Compound & Space group & System & Method & Remark & Electron effective mass m* [m_0] \\
\hline
Na2AlH5 & P4/mmm & - & mBEEF & - & 0.45 \\
C17H12MnNO4 & P-1 & - & r²SCAN+rVV10 & - & 23.00 \\
CaBeZn2O4 & I-42m & - & DFT-r2SCAN & doubtful: it relaxed to a cell whose proportions differ from the given one's by over 8% & 0.32 \\
CH2N4 & P1 & - & r²SCAN+rVV10 & - & 2.10 \\
K2HgMnCl6 & P-1 & - & r²SCAN+U+rVV10 & - & 0.51 \\
W4Se7S & Cm & - & r²SCAN+D3(BJ) & doubtful & 0.50 \\
Cs2Sb2STe3 & P1 & - & AM05 & - & 0.95 \\
C18H16N4O2 & P-1 & - & GLLB-SC & doubtful & 5.83 \\
monoclinic neodymium orthophosphate & - & - & DFT-r2SCAN & - & 1.60 \\
PbNb(PO4)2 & C2/m & - & DFT-r2SCAN & - & 5.80 \\
half-Heusler LiMgAs & - & - & DFT-r2SCAN & - & 0.31 \\
C18H12Cl2N2O4 & P-1 & - & r²SCAN+rVV10 & - & 7.50 \\
La2CuFeO6 & C2/m & - & r²SCAN+U & - & 1.20 \\
AcRhTcO6 & P312 & - & DFT-r2SCAN & - & 2.30 \\
C4H5BrClN3 & P-1 & +3% biaxial strain in the (001) plane & HSE06+D3 & - & 3.23 \\
Ca2LaMoO6 & P21/c & - & r²SCAN+U & - & 1.30 \\
Zn2Mn3O8 & C2/m & - & r²SCAN+U & - & 1.30 \\
KIn(SeO4)2 & R-3 & - & DFT-r2SCAN & - & 0.56 \\
NaGaS2 & P-3m1 & - & DFT-HSE06 & - & 0.45 \\
BaHfOS2 & P4/mmm & - & DFT-r2SCAN & - & 0.31 \\
LaScGeO5 & C2/c & - & DFT-PBEsol & - & 0.49 \\
RbNaZnO2 & I4mm & - & DFT-HSE06 & - & 0.52 \\
BiSc3S2Te4 & R3m & - & DFT (LDA) & - & 0.59 \\
silicon diselenide (SiSe2) & P-3m1 & +2.25% biaxial strain in the (0001) plane, other dimensions held & HSE06+D3 & - & 0.33 \\
Pb3ZnSe2Te2 & Amm2 & - & DFT (LDA) & doubtful & 0.21 \\
NaLi2Nb3N6 & C2/m & - & DFT-r2SCAN & - & 0.65 \\
Sr3Fe2O5Cl2 & I4/mmm & - & r²SCAN+U & - & 30.00 \\
calcium ferrite (CaFe2O4) & Cmcm & - & r²SCAN+U & - & 4.50 \\
Ba3SnO5 & I4/mcm & - & DFT-r2SCAN & - & 0.49 \\
C6H8N2O2 & P21/c & - & r²SCAN+rVV10 & - & 3.60 \\
Cs2SnHgBr6 & R-3 & - & DFT-HSE06 & - & 0.21 \\
C5H7BClNO2 & Pc & - & r²SCAN+rVV10 & - & 14.00 \\